Computed values

At the PET-OMat-S (machine-learned potential) level, TaAl intermetallic [P-6m2] shows a unit cell volume (Z = 1) of 34.45 Å³ and a volume per atom of 17.23 Å³. According to LDA, Ge4SSeTe2 [I-42m] has a unit cell volume of 436.8 Å³, a number of formula units Z of 2 and a volume per atom of 27.30 Å³. According to r²SCAN+rVV10, NiPt2B3 [C2/m] has a unit cell volume of 253.0 Å³ and a number of atoms in the cell of 24. According to r²SCAN, Rb2NiPu3O12 (rubidium nickel plutonium oxide) [R-3m] has a unit cell volume (hexagonal axes, Z = 3) of 895.3 Å³ and a volume per atom of 16.58 Å³. According to GGA-PBEsol, Li2AuGa intermetallic [F-43m] has a unit cell volume (Z = 4) of 231.3 Å³. According to r²SCAN, ScGa3N4 (scandium gallium nitride) [Cm] has a unit cell volume of 193.9 Å³ and a number of formula units Z of 2. At the GGA-PBE level, In3Sb2As [P3m1] shows a unit cell volume of 205.1 Å³ and a number of formula units Z of 1. At the r²SCAN level, Li3CeAs2 (lithium cerium arsenide) [P-3m1] shows a unit cell volume of 113.0 Å³ and a number of atoms in the cell of 6.